First-principles data

Calculations on Sr5Cr2N6 in C2/c with r2SCAN yield a total magnetic moment of 0.00 μB per formula unit. With PBEsol, we obtain for U2Rh2In in P4/mbm (remark: other calculations of this phase find no net moment) a total spin moment per formula unit of 2.57 μB.